crystal & space group & theory & hole Fröhlich polaron binding energy [meV] & binding energy Eb of the Frohlich electron polaron [meV] \\
\hline
Ag1 In1 Mg2 Te4 & I-42m & r2SCAN & 21 & 9 \\